Computed values

Ga3AlAg6Eu2 (space group No. 187) by HSE06 -> cell volume 251.1 Å³, number of formula units Z 1
Ba3SnNb2O9 (space group P-3m1) by PET-MAD-S 1.6 (machine-learned potential) -> cell volume (Z = 1) 231.0 Å³, volume per atom 15.40 Å³
BeAu (space group No. 63) by r2SCAN -> cell volume 102.4 Å³, number of formula units Z 4
NaSmP2S6 (space group P21/c) by BLYP -> cell volume (40 atoms) 1000 Å³, volume per atom 25.00 Å³
SnZnSb2 (space group No. 122) by PBE -> cell volume (16 atoms) 523.4 Å³
NaMgN (space group P4/nmm) by r²SCAN+rVV10 -> cell volume (6 atoms) 80.58 Å³
Mo3B (space group Cmcm) by r2SCAN -> cell volume 210.2 Å³, number of formula units Z 4, volume per atom 13.14 Å³
GaAuSr2 (space group No. 38) by r²SCAN+SOC -> cell volume (8 atoms) 243.1 Å³, volume per atom 30.38 Å³